Computed values

Compound & Space group & Case & Functional & Remark & Result \\
\hline
ScV2O6 & P1 & - & r2SCAN+U & - & net magnetization 0.1 μB per atom \\
MnFePd4Ga2 intermetallic & #123 & - & DFT-r2SCAN & - & absorption cross section per unit volume of a small sphere in water from 400 to 700 nm 22 μm²/μm³; absorption cross section per unit volume of a small sphere in water from 700 to 1350 nm 7.1 μm²/μm³ \\
palladium selenide (Pd4Se) & #114 & for T = 300 K & DFT-r2SCAN & - & median MFP of heat-carrying phonons 11 nm; median phonon group velocity (heat-carrying modes) 1.7 km s⁻¹; median relaxation time of heat-carrying phonons 5.5 ps \\
BaHfIrAl intermetallic & #216 & - & BEEF-vdW & - & formation energy from the elements 0.1 eV/atom \\
LuTi2Al2Ga2 intermetallic & #44 & - & PET-OMAD-S (machine-learned potential) & - & polycrystalline shear wave velocity 2.852 km s⁻¹; elastic Debye temperature θD 366.4 K \\
Y2NBi & #129 & (110) in-plane biaxial strain of -1% & DFT-HSE06 & - & electronic DOS in a window of about ±0.2 eV centered on the Fermi energy 0.049 states/eV per atom; E_strain 2.819 meV per atom; mean biaxial stress (tension positive) -2.003 GPa \\
aluminum telluride (AlTe2) & #12 & - & r2SCAN+rVV10 & - & slope of Eg versus pressure -117 meV/GPa; calculated dE_g/d ln V 1.74 eV; calculated derivative of the smallest direct gap with respect to ln V 0.72 eV; inverse volume compressibility 14.9 GPa \\
Li3La2NpS6 & C2/m & - & DFT-r2SCAN & - & abs(m_spin) on Np (SOC) 3.46 μ_B \\
LaSiP3 & #14 & - & HSE06 with spin–orbit coupling & - & ratio of electrical conductivity to relaxation time at 900 K without doping 0.0046 ×10¹⁸ per Ω m s \\
Pd5AuBi2 intermetallic & #51 & - & DFT-r2SCAN & - & absorption cross section per unit volume of a small sphere in water from 400 to 700 nm 15 μm²/μm³; absorption cross section per unit volume of a small sphere in water from 700 to 1350 nm 5.6 μm²/μm³ \\
HfZrO4 & Pc & F on O's site next to Si on Hf's site, an ordered alloy & DFT-HSE06 & some electrons of F_O–Si_Hf(-3) may be the host's own & metastable E(−4/−3) - E_VBM 5.58 eV; metastable E_CBM - E(−4/−3) 0.00 eV \\
lanthanum manganese silicide (LaMnSi3) & #107 & - & PET-OMat-S (machine-learned potential) & - & lowest ω_opt(Γ) (< 0 if imaginary) 136.6 1/cm \\